First-principles data

Crystal; Symmetry; Method; Result
Ba2ScCmO6; Fm-3m; DFT (r2SCAN); "ε_2 at 3 eV excluding the intraband (Drude) term 1.3; ε_2 at 5 eV excluding the intraband (Drude) term 2.1"
CaAu2Al2; I4/mmm; DFT (r2SCAN); "ε_2 at 0.5 eV excluding the intraband (Drude) term 69; ε_2 at 0.75 eV excluding the intraband (Drude) term 27; ε_2 at 1 eV excluding the intraband (Drude) term 23; ε_2 at 1.25 eV excluding the intraband (Drude) term 23; ε_2 at 1.5 eV excluding the intraband (Drude) term 25; ε_2 at 2 eV excluding the intraband (Drude) term 11"
Mg23Ca6; Fm-3m; DFT (r2SCAN); "ε_2 at 0.5 eV excluding the intraband (Drude) term 178; ε_2 at 0.75 eV excluding the intraband (Drude) term 80; ε_2 at 1 eV excluding the intraband (Drude) term 46; ε_2 at 1.25 eV excluding the intraband (Drude) term 29; ε_2 at 1.5 eV excluding the intraband (Drude) term 21; ε_2 at 2 eV excluding the intraband (Drude) term 11"
Zr5IrZn4; P4/mmm; DFT (r2SCAN); "ε_2 at 0.5 eV excluding the intraband (Drude) term 53; ε_2 at 0.75 eV excluding the intraband (Drude) term 38; ε_2 at 1 eV excluding the intraband (Drude) term 34; ε_2 at 1.25 eV excluding the intraband (Drude) term 26; ε_2 at 1.5 eV excluding the intraband (Drude) term 27; ε_2 at 2 eV excluding the intraband (Drude) term 26"
In3Ni2Y3; P-62m; DFT (r2SCAN); "ε_2 at 0.5 eV excluding the intraband (Drude) term 61; ε_2 at 0.75 eV excluding the intraband (Drude) term 38; ε_2 at 1 eV excluding the intraband (Drude) term 39; ε_2 at 1.25 eV excluding the intraband (Drude) term 27; ε_2 at 1.5 eV excluding the intraband (Drude) term 24; ε_2 at 2 eV excluding the intraband (Drude) term 16"
AgPt4La2Ge3; P-4m2; DFT (r2SCAN); "ε_2 at 0.5 eV excluding the intraband (Drude) term 58; ε_2 at 0.75 eV excluding the intraband (Drude) term 42; ε_2 at 1 eV excluding the intraband (Drude) term 28; ε_2 at 1.25 eV excluding the intraband (Drude) term 20; ε_2 at 1.5 eV excluding the intraband (Drude) term 17; ε_2 at 2 eV excluding the intraband (Drude) term 13"
ZnRhLa; P-62m; DFT (r2SCAN); "ε_2 at 3 eV excluding the intraband (Drude) term 14; ε_2 at 5 eV excluding the intraband (Drude) term 8.0"
In3Hf2; Fdd2; DFT (r2SCAN); "ε_2 at 3 eV excluding the intraband (Drude) term 17; ε_2 at 5 eV excluding the intraband (Drude) term 12"